At the DFT-r2SCAN level, orthorhombic LaAgAl2 (Cmcm, #63) shows a mean La Bader volume of 24.2 Å3, a mean Ag Bader volume of 30.2 Å3 and a mean Al Bader volume of 18.6 Å3.
According to DFT-r2SCAN, tetragonal Y5PdCu4 (P4/mmm, #123) has a mean Y Bader volume of 16.5 Å3, a mean Pd Bader volume of 27.4 Å3 and a mean Cu Bader volume of 24.8 Å3.